Simulation summary

hybrid DFT (HSE06) predicts that Ag$_3$Bi$_3$TiS$_8$ (R$\bar{3}$m) has an electronic contribution to the dielectric constant of 12.9, a refractive index n of 3.59, a birefringence of 0.900, a reflectance R (hν < E$_g$) of 0.318 and an electronic polarizability α$_e$ of 65.3 Å³ per formula unit.
r2SCAN+rVV10 predicts that KYCu$_2$Sb$_2$ (P$\bar{3}$m1) has an enthalpy of formation of -0.7 eV per atom.